DFT results

TlTaBr5Cl3 in P1 | DFT-r2SCAN | volume per atom: 31.6 Å³/atom
CsMnO2 in Pnma | DFT-HSE06 | volume per atom: 19.1 Å³/atom